Computed values

At the HSE06 level, NaHgF3 (Pnma, No. 62) shows a calculated band gap of 2.85 eV.
At the PBE level, Ti2NbVN4 (Cmmm, No. 65) (remark: doubtful: it includes the strain energy of another functional's geometry) shows a formation energy of -1.36 eV/atom.
At the LAK level, ringwoodite (Mg2SiO4) (remark: doubtful) shows a hole mass (harmonic mean over directions) of 2.758 m_e.
According to r²SCAN+rVV10, Li2GeN2 (I-42d, No. 122) has a density of 3.84 g/cm³ and a cohesive energy of 3.99 eV/atom.
At the r²SCAN+D4 level, SbOCl7 (Cm, No. 8) shows a volume of 27.6 Å³/atom.
At the WC level, rorisite (CaFCl) (P4/nmm) (+3% biaxial strain in the (001) plane) shows a mean electron effective mass of 0.64 m_e.
According to r²SCAN+rVV10, K2P3 (Fmmm, No. 69) has a volume of 27.9 Å³/atom.
At the r²SCAN+rVV10 level, 1T-Ta2CS2 shows a barrier to sliding of 1.64 meV/Å².